{"compound": "Ru3Pt", "space_group": "Pm-3m, no. 221", "method": "PET-OMat-S (machine-learned potential)", "ΔH_mix from the Fm-3m end members Pt and Ru [meV/atom]": -12.31}